Antisite nitrogen on the oxygen site (NO) in Si₄N₂O₅ glass was studied in HSE06 (remark: this method failed its lab check in oxides; a learned potential made the glass; HSE06 spreads holes too much in silica), where its σ[ε(0/-1)] over sites, level referenced to the VBM equals 0.42 eV.